Calculated properties

1. junction between CdS1−xTex (x = 0.4375) and HgxCd1−xSe (x = 0.125), coherently strained to (001)-oriented CdSe: HSE06 + spin-orbit coupling conduction-band edge of Hg0.125Cd0.875Se above that of CdS0.5625Te0.4375 -0.429 eV, valence-band edge of CdS0.5625Te0.4375 above that of Hg0.125Cd0.875Se 0.256 eV, calculated band gap of CdS0.5625Te0.4375 1.312 eV, calculated band gap of Hg0.125Cd0.875Se 1.140 eV
2. junction between In0.1875Ga0.8125As0.75Sb0.25 and AlAs, coherently strained to (001)-oriented GaAs: HSE06 + spin-orbit coupling conduction-band edge of AlAs above that of In0.1875Ga0.8125As0.75Sb0.25 0.199 eV, valence-band edge of In0.1875Ga0.8125As0.75Sb0.25 above that of AlAs 1.05 eV, calculated band gap of In0.1875Ga0.8125As0.75Sb0.25 0.726 eV, calculated band gap of AlAs 1.97 eV
3. GaAs/In0.5Al0.5As0.0625P0.9375 on GaAs(001): HSE06 + spin-orbit coupling conduction-band edge of In0.5Al0.5As0.0625P0.9375 above that of GaAs 0.160 eV, valence-band edge of GaAs above that of In0.5Al0.5As0.0625P0.9375 0.711 eV, calculated band gap of GaAs 1.304 eV, calculated band gap of In0.5Al0.5As0.0625P0.9375 2.175 eV
4. junction between ZnxMg1−xSe (x = 0.3125) and CdS1−xTex (x = 0.0625), coherently strained to (001)-oriented InP: HSE06 + spin-orbit coupling conduction-band edge of CdS0.9375Te0.0625 above that of Zn0.3125Mg0.6875Se -0.933 eV, valence-band edge of Zn0.3125Mg0.6875Se above that of CdS0.9375Te0.0625 -0.272 eV, calculated band gap of Zn0.3125Mg0.6875Se 2.995 eV, calculated band gap of CdS0.9375Te0.0625 1.790 eV
5. GaAs0.5625Sb0.4375/AlAs0.125P0.4375Sb0.4375 on GaAs(001): HSE06 + spin-orbit coupling conduction-band edge of AlAs0.125P0.4375Sb0.4375 above that of GaAs0.5625Sb0.4375 -0.204 eV, valence-band edge of GaAs0.5625Sb0.4375 above that of AlAs0.125P0.4375Sb0.4375 0.552 eV, calculated band gap of GaAs0.5625Sb0.4375 0.866 eV, calculated band gap of AlAs0.125P0.4375Sb0.4375 1.21 eV
6. Si/Si0.375Ge0.625 on Si0.9375Sn0.0625(001): HSE06 + spin-orbit coupling conduction-band edge of Si0.375Ge0.625 above that of Si 0.423 eV, valence-band edge of Si above that of Si0.375Ge0.625 -0.497 eV, calculated band gap of Si 0.918 eV, calculated band gap of Si0.375Ge0.625 0.844 eV
7. junction between ZnxMg1−xS (x = 0.25) and MgS, coherently strained to (001)-oriented GaAs: HSE06 + spin-orbit coupling conduction-band edge of MgS above that of Zn0.25Mg0.75S 0.159 eV, valence-band edge of Zn0.25Mg0.75S above that of MgS 0.320 eV, calculated band gap of Zn0.25Mg0.75S 4.055 eV, calculated band gap of MgS 4.534 eV
8. junction between AlxGa1−xAs (x = 0.1875) and Al0.875Ga0.125As0.8125Sb0.1875, coherently strained to (001)-oriented GaAs: HSE06 + spin-orbit coupling conduction-band edge of Al0.875Ga0.125As0.8125Sb0.1875 above that of Al0.1875Ga0.8125As -0.069 eV, valence-band edge of Al0.1875Ga0.8125As above that of Al0.875Ga0.125As0.8125Sb0.1875 0.046 eV, calculated band gap of Al0.1875Ga0.8125As 1.534 eV, calculated band gap of Al0.875Ga0.125As0.8125Sb0.1875 1.511 eV
9. junction between PbTiO3 and NaSbO3, coherently strained to (001)-oriented CaTiO3: a dielectric-dependent hybrid + spin-orbit coupling (remark: this method failed a lab check: barrier for electrons) conduction-band edge of NaSbO3 above that of PbTiO3 -0.654 eV
10. junction between GaAs1−xSbx (x = 0.75) and GaSb, coherently strained to (001)-oriented GaAs0.25Sb0.75: HSE06 + spin-orbit coupling conduction-band edge of GaSb above that of GaAs0.25Sb0.75 0.310 eV, valence-band edge of GaAs0.25Sb0.75 above that of GaSb -0.201 eV, calculated band gap of GaAs0.25Sb0.75 0.570 eV, calculated band gap of GaSb 0.679 eV
11. junction between AlxGa1−xAs (x = 0.625) and AlAs1−xPx (x = 0.75), coherently strained to (001)-oriented GaAs: HSE06 + spin-orbit coupling conduction-band edge of AlAs0.25P0.75 above that of Al0.625Ga0.375As -0.549 eV, valence-band edge of Al0.625Ga0.375As above that of AlAs0.25P0.75 0.465 eV, calculated band gap of Al0.625Ga0.375As 1.955 eV, calculated band gap of AlAs0.25P0.75 1.870 eV
12. junction between SrSnO3 and CaZrO3, coherently strained to (001)-oriented CaZrO3: a dielectric-dependent hybrid + spin-orbit coupling (remark: this method failed a lab check: barrier for electrons) conduction-band edge of CaZrO3 above that of SrSnO3 1.944 eV